Ca₂ZrTiSi₂O₁₀ [P1̄], silicon-site vacancy, in the growth environment that most promotes this defect by r2SCAN with HSE06 band edges (remark: further charges may be stable) => defect formation energy at the valence band maximum (q = +4) -0.22 eV, defect formation energy at the valence band maximum (q = +3) 0.29 eV, defect formation energy at the valence band maximum (q = +2) 2.10 eV, defect formation energy at the valence band maximum (q = +1) 3.81 eV, defect formation energy at the valence band maximum (q = 0) 5.67 eV, defect formation energy at the valence band maximum (q = -1) 7.92 eV
copper indium diselenide (110) (I4̄2d) with a calcium zirconate (100) (Pnma) overlayer, coincidence cell 2 by r2SCAN+rVV10 with HSE06 band edges => VBO (CaZrO₃ − CuInSe₂) -3.09 eV, CBO (CaZrO₃ − CuInSe₂) 1.80 eV
UO₂(O₂)·4H₂O [C2/c] by HSE06 => high-frequency relative permittivity 2.63, refractive index n 1.62, birefringence Δn 0.158, optical reflectivity at photon energies below Eg 0.056, electronic polarizability 13.4 Å³ per formula unit [measured: refractive index = 1.579 (at 589 nm, middle principal value)]
C11b MoSi₂, for T = 600 K by r2SCAN (remark: metallic, and in good metals electrons carry most of the heat; by r2SCAN, their part is 50 W/(m K) at 300 K; the lattice part leaves out scattering by electrons, so may be too high) => lattice thermal conductivity along the a axis 18 W/mK, b-direction phonon thermal conductivity kph 18 W/mK, phonon thermal conductivity parallel to c 24 W/mK
Hg₀.₃₁₂₅Cd₀.₆₈₇₅Se/zinc telluride heterojunction, (110) orientation, at the in-plane lattice constant of CdSe₀.₇₅Te₀.₂₅ by HSE06 + SOC => CBO (ZnTe − Hg₀.₃₁₂₅Cd₀.₆₈₇₅Se) 1.54 eV, VBO (Hg₀.₃₁₂₅Cd₀.₆₈₇₅Se − ZnTe) -0.533 eV, theoretical band gap of Hg₀.₃₁₂₅Cd₀.₆₈₇₅Se 0.724 eV, theoretical band gap of ZnTe 1.73 eV
C₁₁H₁₀O₅ [P2₁] by HSE06 => theoretical direct band gap 4.27 eV, theoretical Eg^SOC 4.23 eV
gold (100) (Fm3̄m)/Rb₂HgO₂ (001) (I4/mmm) interface, coincidence cell 2 by r2SCAN+rVV10 with HSE06 band edges (remark: this method failed a lab check: a barrier's change between two metals on one substrate) => electron injection barrier 2.65 eV, hole injection barrier 0.745 eV
Ca3HfSi2O9 [P21/c] by r2SCAN+U, scaled to measurement => Mn²⁺ emission energy (r2SCAN+U) 2.10 eV
NbAl(111) slab [Cmmm] by r2SCAN => work function Φ 4.51 eV
C₁₆H₈F₆O₆S₂ [P1̄], at p = 1.5 GPa by LDA (remark: doubtful) => electron band mass 2.59 m₀
SrAgSb [P2₁/m] by r2SCAN+rVV10 => theoretical minimum direct band gap with spin-orbit coupling 0.15 eV
Rb₂SnSb₂ [Ibam] by BEEF-vdW => theoretical bandgap 0.57 eV
cubic diamond (C), interstitial copper atom, in the growth environment that most promotes this defect by r2SCAN with HSE06 band edges => defect formation energy at the valence band maximum (q = +1) 14.54 eV, defect formation energy at the valence band maximum (q = 0) 17.85 eV
KNaTe [Pnma], holes by r2SCAN + SOC => absolute Seebeck coefficient S(T = 900 K) at doping level N = 1e+18 cm⁻³ 719 μV K⁻¹, absolute Seebeck coefficient S(T = 900 K) at doping level N = 1e+19 cm⁻³ 521 μV K⁻¹, absolute Seebeck coefficient S(T = 900 K) at doping level N = 1e+20 cm⁻³ 325 μV K⁻¹, absolute Seebeck coefficient S(T = 900 K) at doping level N = 1e+21 cm⁻³ 142 μV K⁻¹
Ag₂Sc₂HfS₆ [P3̄1m] by r2SCAN => me* in the ab plane 0.57 m₀, electron effective mass along the c axis 0.92 m₀
ordered Al₀.₅Ga₀.₅N [P3m1], (1+1) SL by vdW-DF-cx => bulk modulus 189 GPa
RbCuPaS₃ [Cmcm] by HSE06 => theoretical bandgap 2.03 eV
Li₂HgO₂ [R3̄m] by r2SCAN => total magnetic moment per atom 0.00 μB/atom
ZrNiP2 [P4/nmm] by r2SCAN => number of 4d electrons per zirconium atom in filled states 3.2, normalized first moment of the occupied Zr 4d projected density of states about EF -3.39 eV, number of 3d electrons per nickel atom in filled states 8.9, normalized first moment of the occupied Ni 3d projected density of states about EF -2.36 eV, number of 3p electrons per phosphorus atom in filled states 3.6, normalized first moment of the occupied P 3p projected density of states about EF -4.70 eV
C₁₅H₁₄O₆ [P2₁] by r2SCAN+rVV10 => number of 2p electrons per carbon atom in filled states 2.6, normalized first moment of the occupied C 2p projected density of states about the VBM -4.60 eV, number of 1s electrons per hydrogen atom in filled states 0.7, normalized first moment of the occupied H 1s projected density of states about the VBM -4.94 eV, number of 2p electrons per oxygen atom in filled states 4.5, normalized first moment of the occupied O 2p projected density of states about the VBM -3.20 eV
Sr2Ag3Al [Cm] by r2SCAN with the coupling to phonons => r2SCAN Sommerfeld coefficient 13.17 mJ/(mol K²)
Cu8Al [I4/mmm], (110) surface, 10.8 Å film by r2SCAN => work function Φ 4.45 eV
ordered Sc₄.₅Al₁.₅N [P3̄m1], at p = 12 GPa by MACE-MPA-0 (machine-learned potential) => V/N 16.7 Å3/atom
BaPdGe₂Si [I4mm] by r2SCAN => V/N 21.1 Å3/atom